DFT results

AlGa7N8 (space group #156) was studied in HSE06, where its formation energy per atom equals -0.68 eV/atom.